Calculated properties

compound & space group & functional & conventional cell volume [Å³] & number of atoms in the cell \\
\hline
La$_{2}$YNbO$_{7}$ & Ama2, orthorhombic & SevenNet-0 (machine-learned potential) & 643.5 & 44 \\